DFT results

With PET-OMat-S (machine-learned potential), we obtain for Sr₂Pd₃ZnAl₄ intermetallic (No. 115) a unit-cell volume (Z = 1) of 206.5 Å³ and a volume per atom of 20.65 Å³. Calculations on In2GaAsP2 (I-4m2) with GFN1-xTB (tight binding) yield a unit cell volume of 302.4 Å³ and a number of atoms in the cell of 12. Calculations on Ni₆FeCo₅ intermetallic (No. 71) with GGA-PBEsol yield a unit cell volume of 255.2 Å³ and a number of atoms in the cell of 24. With r²SCAN+rVV10, we obtain for the platinum bismuth antimonide Pt₂BiSb (No. 59) a unit-cell volume (8 atoms) of 173.5 Å³. Calculations on the hafnium niobium sulfide HfNbS₄ (No. 164) with r²SCAN+rVV10 yield a cell volume V of 251.1 Å³, a number of atoms in the cell of 12 and a volume per atom of 20.93 Å³. Calculations on C₁₆H₃₆Ag₂N₈O₈ (No. 2) with r²SCAN+rVV10 yield a unit cell volume (70 atoms) of 559.3 Å³ and a volume per atom of 7.990 Å³. Calculations on SrCaMgTeO₆ (No. 8) with r²SCAN yield a unit-cell volume (Z = 2) of 241.9 Å³. Calculations on Ba2Ge3O8 (C2/m) with r²SCANh yield a cell volume (26 atoms) of 354.6 Å³ and a volume per atom of 13.64 Å³. Calculations on TaMoCo4 (F-43m) with optB88-vdW yield a unit cell volume of 293.9 Å³ and a number of formula units Z of 4. With PET-OMAD-S+D3(BJ) (machine-learned potential), we obtain for zinc blende ZnSe a cell volume V of 173.3 Å³, a number of atoms in the cell of 8 and a volume per atom of 21.66 Å³. Calculations on the yttrium rhodium osmium sulfide YRhOsS₅ (No. 12) with r²SCAN+rVV10 yield a volume of the conventional unit cell (160 atoms) of 2738 Å³. With PBE+D4, we obtain for CuAl₅S₈ thiospinel a unit-cell volume of 971.4 Å³ and a number of formula units Z of 4. With MACE-MPA-0 (machine-learned potential), we obtain for Ag₃CuAl₆ intermetallic (No. 156) a cell volume V of 175.0 Å³, a number of formula units Z of 1 and a volume per atom of 17.50 Å³. With MS-B86bl, we obtain for LiRhNiIn (F-43m) a cell volume of 225.2 Å³ and a number of formula units Z of 4. Calculations on KSnF3 (R-3) with SevenNet-0 (machine-learned potential) yield a unit-cell volume (hexagonal axes) of 580.5 Å³ and a number of atoms in the cell of 30. With r²SCAN, we obtain for the magnesium beryllium hydride MgBeH₄ (No. 63) a unit cell volume of 213.4 Å³, a number of formula units Z of 4 and a volume per atom of 8.890 Å³. With GGA-PBE, we obtain for the cadmium tin oxide CdSn₂O₃ (No. 12) a cell volume (Z = 4) of 448.0 Å³. Calculations on the potassium chromium fluoride K₃Cr₄F₁₂ (No. 6) with r²SCAN+U yield a volume of the conventional unit cell (19 atoms) of 274.6 Å³. With GFN1-xTB (tight binding), we obtain for wurtzite GaP a volume of the conventional unit cell of 90.13 Å³ and a number of atoms in the cell of 4. With HSE, we obtain for LuTaO4 (P21212) a volume of the conventional unit cell of 150.7 Å³, a number of formula units Z of 2 and a volume per atom of 12.56 Å³. Calculations on Mn2GaAl2Ge (P4mm) with PET-OMat-S (machine-learned potential) yield a volume of the unit cell (6 atoms) of 89.79 Å³ and a volume per atom of 14.96 Å³. With r²SCAN, we obtain for the sodium zinc titanium sulfide Na₂ZnTiS₄ (No. 82) a volume of the unit cell (Z = 2) of 381.6 Å³. With rVV10, we obtain for Co₃PdSe₄S₄ (No. 12) a unit cell volume of 429.5 Å³ and a number of atoms in the cell of 24. With r²SCAN+rVV10, we obtain for hexagonal close-packed Lu a unit cell volume of 57.46 Å³ and a number of atoms in the cell of 2.